ZrTaNi4 (#216) by PBEsol+DMFT => Sommerfeld parameter γ 18.570 mJ/(mol K²)
Mg2RhNiSb2 (#72) by PBEsol+DMFT => Sommerfeld parameter γ 10.878 mJ/(mol K²)
Nb2InB2 (Cmmm) by PBEsol+DMFT => Sommerfeld parameter γ 8.715 mJ/(mol K²)
CoPt3Ni2 (C2/m) by PBEsol+DMFT => Sommerfeld parameter γ 71.94 mJ/(mol K²)
W2Nb (#63), -2.4% biaxial strain parallel to (100) by PBEsol+DMFT => Sommerfeld parameter γ 3.138 mJ/(mol K²)
Pt7Ni (#225) by PBEsol+DMFT => Sommerfeld parameter γ 32.320 mJ/(mol K²)
Nb2NiSb (P21/m) by PBEsol+DMFT => Sommerfeld parameter γ 9.504 mJ/(mol K²)
TaIrCo4 (#216) by PBEsol+DMFT => Sommerfeld parameter γ 74.64 mJ/(mol K²)
Y3RhAl3Sn2 (P-62m) by PBEsol+DMFT => Sommerfeld parameter γ 5.931 mJ/(mol K²)
HfVS2Te2 (P-3m1) by PBEsol+DMFT => Sommerfeld parameter γ 75.24 mJ/(mol K²)
IrRh6In (#123), under uniaxial strain of -1.5% in the [001] direction by PBEsol+DMFT => Sommerfeld parameter γ 17.672 mJ/(mol K²)
CoPtCuAl5 (#99) by PBEsol+DMFT => Sommerfeld parameter γ 15.056 mJ/(mol K²)
Ba2CoGa (#160) by PBEsol+DMFT => Sommerfeld parameter γ 11.324 mJ/(mol K²)
Zr3Co6AlIn2 (Immm) by PBEsol+DMFT => Sommerfeld parameter γ 86.40 mJ/(mol K²)
CoPt2Cu2Al (#42), at 6 GPa by PBEsol+DMFT => Sommerfeld parameter γ 26.922 mJ/(mol K²)
Ru3Co3Ni2 (Immm) by PBEsol+DMFT => Sommerfeld parameter γ 53.880 mJ/(mol K²)
PtNi3 (R-3m), +4.5% shear strain between [1-100] and [0001] by PBEsol+DMFT => Sommerfeld parameter γ 72.52 mJ/(mol K²)
Nb3VMo2Si2 (#25) by PBEsol+DMFT => Sommerfeld parameter γ 11.736 mJ/(mol K²)
LuNi5 (#191), under uniaxial strain of +3% in the [0001] direction by PBEsol+DMFT => Sommerfeld parameter γ 42.108 mJ/(mol K²)
Hf2MoCo6Al3 (#123), cell parameters taken from Ti2MoCo6Al3 by PBEsol+DMFT => Sommerfeld parameter γ 36.86 mJ/(mol K²)
NiAu3 (#139) by PBEsol+DMFT => Sommerfeld parameter γ 9.844 mJ/(mol K²)
Ni2Cu2Al3 (#160) by PBEsol+DMFT => Sommerfeld parameter γ 10.787 mJ/(mol K²)
CoNi (#51), at 20 GPa by PBEsol+DMFT => Sommerfeld parameter γ 36.70 mJ/(mol K²)
Ti2CrSi2 (#127) by PBEsol+DMFT => Sommerfeld parameter γ 6.660 mJ/(mol K²)
PtCo5Al6 (Cmmm) by PBEsol+DMFT => Sommerfeld parameter γ 38.22 mJ/(mol K²)
IrRhIn2 (110) surface (#225), thickness t = 6.8 Å by PBEsol+DMFT => Sommerfeld parameter γ 5.524 mJ/(mol K²)
PtNiGe2Si2 (#166), under uniaxial strain of -1.2% in the [0001] direction by PBEsol+DMFT => Sommerfeld parameter γ 4.746 mJ/(mol K²)
CoNi6Cu5 (Immm) by PBEsol+DMFT => Sommerfeld parameter γ 155.3 mJ/(mol K²)
Sc2NiZn (P4/mmm) by PBEsol+DMFT => Sommerfeld parameter γ 6.292 mJ/(mol K²)
Sc2MnGaC (#12) by PBEsol+DMFT => Sommerfeld parameter γ 6.230 mJ/(mol K²)
HfTiO (P2/m), 1 + 1 superlattice by PBEsol+DMFT => Sommerfeld parameter γ 2.511 mJ/(mol K²)
PtRh2Zn (#65) by PBEsol+DMFT => Sommerfeld parameter γ 10.156 mJ/(mol K²)